Simulation summary

tetragonal dimagnesium silicate (Mg₂SiO₄) (I-4)
functional: r²SCAN
cell volume V (Z = 2): 173.0 Å³
volume per atom: 12.36 Å³

CaO4 (C2/c)
functional: GGA-PBEsol
conventional cell volume (20 atoms): 215.6 Å³

monoclinic Cd₃Hg₂Se₂Te₃ (Cm)
functional: r²SCAN
unit-cell volume: 657.0 Å³
number of formula units Z: 2
volume per atom: 32.85 Å³

cubic Cs₂RbYF₆ (Fm-3m)
functional: PET-MAD-S 1.6 (machine-learned potential)
volume of the conventional unit cell: 893.8 Å³
number of formula units Z: 4